Task: estimate the PBE+D3 result for cubic Al4P3N (#215).
Answer: volume of the unit cell 139.4 Å³, number of formula units Z 1 and volume per atom 17.43 Å³